Crystal; Symmetry; Functional; Volume of the conventional unit cell [Å³]; Number of atoms in the cell; Volume per atom [Å³]
Ca₃Ga₂Ge₄Ru₆; I4/mmm; DFT-r2SCAN; 543.6; 30; 18.12